the study of a defect (r²SCAN, against HSE06's band edges, with one trapped carrier's self-interaction removed) predicts that Mg on Ga's site in Zn3Ga4Ge3N10 (P21) has a defect formation enthalpy at mid-gap E<sub>F</sub> under the growth conditions most favourable to the defect of 1.10 eV.

the study of a defect (r²SCAN, against HSE06's band edges) predicts that Sb on S's site in MgZnSeS (P3m1) has a defect formation enthalpy at mid-gap E<sub>F</sub> under the growth conditions most favourable to the defect of 2.17 eV.

the study of a defect (r²SCAN, against HSE06's band edges, with one trapped carrier's self-interaction removed) gives In on Si's site in Zn2SiO4 (Pbca) a defect formation enthalpy at mid-gap E<sub>F</sub> under the growth conditions most favourable to the defect of 2.84 eV.

the study of a defect (r²SCAN, against HSE06's band edges) predicts that Pd substituting for Bi (Pd<sub>Bi</sub>) in BiY<sub>3</sub>O<sub>6</sub> (R-3) has a defect formation enthalpy at mid-gap E<sub>F</sub> under the growth conditions most favourable to the defect of -0.38 eV.

the study of a defect (r²SCAN, against HSE06's band edges) gives the Cu interstitial (Cu<sub>i</sub>) in coesite (silica) (C2/c) a defect formation enthalpy at mid-gap E<sub>F</sub> under the growth conditions most favourable to the defect of 3.05 eV and a formation energy of interstitial Cu at mid-gap, referenced to elemental Cu of 3.05 eV.

the study of a defect (r²SCAN+rVV10, against HSE06's band edges) predicts that interstitial Li in zinc-blende InAs (F-43m) has a defect formation enthalpy at mid-gap E<sub>F</sub> under the growth conditions most favourable to the defect of -0.26 eV and a midgap interstitial formation energy E<sub>form</sub> relative to the elemental phase of -1.18 eV.

the study of a defect (r²SCAN, against HSE06's band edges) predicts that the H interstitial (H<sub>i</sub>) in SnGe<sub>2</sub>O<sub>6</sub> (C2/c) has a defect formation enthalpy at mid-gap E<sub>F</sub> under the growth conditions most favourable to the defect of -0.45 eV.

the study of a defect (r²SCAN+rVV10, against HSE06's band edges) predicts that Ag substituting for Zn (Ag<sub>Zn</sub>) in zinc telluride (ZnTe) (P6<sub>4</sub>22) has a defect formation enthalpy at mid-gap E<sub>F</sub> under the growth conditions most favourable to the defect of -0.06 eV.

the study of a defect (r²SCAN+rVV10, against HSE06's band edges) gives Sn substituting for Bi (Sn<sub>Bi</sub>) in anti-K2NiF4-type Bi<sub>2</sub>Ca<sub>4</sub>O a defect formation enthalpy at mid-gap E<sub>F</sub> under the growth conditions most favourable to the defect of 0.25 eV and a defect formation energy E<sub>f</sub> (most stable site, E<sub>F</sub> at mid-gap, growth conditions favoring the defect) of 0.25 eV.

the study of a defect (r²SCAN+rVV10, against HSE06's band edges) gives Fe on Al's site in Mg2Al2S5 (P-3m1) a defect formation enthalpy at mid-gap E<sub>F</sub> under the growth conditions most favourable to the defect of -0.05 eV.

the study of a defect (r²SCAN, against HSE06's band edges) predicts that Fe substituting for Si (Fe<sub>Si</sub>) in SnCd<sub>2</sub>SiP<sub>4</sub> (I-4) has a defect formation enthalpy at mid-gap E<sub>F</sub> under the growth conditions most favourable to the defect of 1.60 eV and a defect formation energy E<sub>f</sub> (most stable site, E<sub>F</sub> at mid-gap, growth conditions favoring the defect) of 1.60 eV.

the study of a defect (r²SCAN, against HSE06's band edges) gives Ge substituting for P (Ge<sub>P</sub>) in beta-cadmium diphosphide (P4<sub>3</sub>2<sub>1</sub>2) a defect formation enthalpy at mid-gap E<sub>F</sub> under the growth conditions most favourable to the defect of 0.75 eV.

the study of a defect (r²SCAN, against HSE06's band edges) predicts that Tl substituting for Zn (Tl<sub>Zn</sub>) in ZnH<sub>2</sub>C<sub>4</sub>O<sub>4</sub> (C2/c) has a defect formation enthalpy at mid-gap E<sub>F</sub> under the growth conditions most favourable to the defect of 1.77 eV.

the study of a defect (r²SCAN, against HSE06's band edges) gives B on Si's site in NaInSi2P4 (I-4) a defect formation enthalpy at mid-gap E<sub>F</sub> under the growth conditions most favourable to the defect of 1.05 eV.